Computed values

* CaMnCmTiO<sub>6</sub> (Pc): r²SCAN+U Mn 3d orbital occupancy per atom 4.9, VBM-referenced center of mass of the occupied Mn 3d partial DOS -4.29 eV, Cm 6d orbital occupancy per atom 1.2, ε_6d − E<sub>VBM</sub> (Cm, occupied states) -4.28 eV, Cm 5f orbital occupancy per atom 7.1, ε_5f − E<sub>VBM</sub> (Cm, occupied states) -1.76 eV
* Cu<sub>2</sub>AuZn<sub>8</sub> (Imm2): r2SCAN 44 component of the elastic stiffness tensor in Voigt notation 53.8 GPa, 55 component of the elastic stiffness tensor in Voigt notation 49.4 GPa, 66 component of the elastic stiffness tensor in Voigt notation 41.2 GPa
* YMgBi2 (P4/nmm): r²SCAN+rVV10 unscreened Drude plasma frequency ħω_p 4.02 eV, smallest principal value of unscreened ħω_p 1.99 eV, lowest bulk plasmon energy 13.68 eV, solar absorptivity of the opaque material 47 %, visible light transmittance of a 10 nm film 22 %, hyperbolic bandwidth 0.00 eV
* NaGeH<sub>3</sub> (P2<sub>1</sub>/m): PBEsol (remark: doubtful: it relaxed to a cell whose proportions differ from the given one's by over 8%) average high-frequency dielectric constant 4.653, directionally averaged long-wavelength refractive index 2.157
* Li4CuNCl2 (Immm), (010) surface, 14.7 Å film: r2SCAN (remark: doubtful: the gap is so narrow that the bands may be crossed or inverted) computed VBM–CBM gap 0.1 eV
* Cu2(SeH)Se (C2/m): r²SCAN+rVV10 enthalpy of formation -0.1 eV per atom
* BaAu2GeTe4 (I222), electrons: r²SCAN+SOC (remark: The undoped crystal's own electrons and holes change the coefficient by 10 μV/K or more up to 10¹⁹ per cm³ at 300 K, up to 10²⁰ at 600 K and up to 10²⁰ at 900 K, and the second set's often at heavier doping and lower temperature too. Those values, of which some even have their sign reversed, hang on the overlap, and on giving electrons and holes the same relaxation time. r2SCAN can close a real gap. HSE06 gives these bands a gap of 0.11 eV) (S²σ/τ)_max at T = 300 K 4.8 ×10¹⁰ W/(m K² s), (S²σ/τ)_max at T = 600 K 10 ×10¹⁰ W/(m K² s), (S²σ/τ)_max at T = 900 K 14 ×10¹⁰ W/(m K² s)
* NbPt<sub>4</sub> (Imma): r2SCAN computed electronic band gap E<sub>g</sub> with SOC included 0.00 eV